1. FeCo2 (P-3m1): r2SCAN (remark: metallic, and in good metals electrons carry most of the heat) B/G 2.00, longitudinal elastic wave velocity (vl) 6.25 km/s, transverse sound velocity 3.42 km/s, mean sound velocity vm 3.81 km/s, ΘD 507 K, minimum lattice thermal conductivity 1.5 W/(m K)
2. Sc2PtAl3 (P63/mmc): r2SCAN (remark: metallic, and in good metals electrons carry most of the heat) B/G 1.44, longitudinal elastic wave velocity (vl) 6.31 km/s, transverse sound velocity 3.79 km/s, mean sound velocity vm 4.19 km/s, ΘD 483 K, minimum lattice thermal conductivity 1.2 W/(m K)